With HSE06, we obtain for PdCo2Pt5Ni2 in P2/m (remark: doubtful) a volume of the unit cell of 141.9 Å³, a number of atoms in the cell of 10 and a volume per atom of 14.19 Å³.
Calculations on Ca3Mg2Al9 in Immm with r2SCAN yield a unit-cell volume (28 atoms) of 595.8 Å³.